DFT results

PBEsol predicts that TaIr2Ga [I4/mmm] has a cell volume (Z = 2) of 118.5 Å³ and a volume per atom of 14.81 Å³.
r2SCAN predicts that La2Pt2SbP [P3m1] has a cell volume (6 atoms) of 141.2 Å³.
AM05 predicts that Ta3NiSi4 [Pm] has a cell volume of 114.1 Å³, a number of formula units Z of 1 and a volume per atom of 14.27 Å³.
r2SCAN gives lead titanate (PbTiO3) [R3m] a cell volume (hexagonal axes) of 188.1 Å³ and a number of atoms in the cell of 15.